At the r²SCAN+rVV10 with HSE06 band edges level, NiAl(110) (Pm-3m)/CaPtO3(010) (Cmcm) (remark: this method failed a lab check: a barrier's change between two metals on one substrate) shows an electron injection barrier of 0.686 eV and a hole injection barrier of 2.42 eV. At the r²SCAN+SOC level, a neutral interstitial C atom in ZrPd2 in I4/mmm, tetragonal (27-atom cell, Zr-rich) (remark: doubtful: it includes the strain energy of another functional's geometry) shows a formation energy of 1.14 eV.